compound, symmetry, functional, result, observed
hafnium(IV) oxide, Pmn21, r2SCAN, calculated E_gap 4.3 eV, HfO2 (phase not stated): band gap 6.0 eV
Ca3Pd4Sn2P2, P-3m1, r2SCAN, G 33.9 GPa; E-modulus 89.2 GPa; Poisson's ratio ν 0.31; theoretical density 6.27 g cm⁻³; bulk modulus (K) 77.7 GPa; universal elastic anisotropy index 0.16, -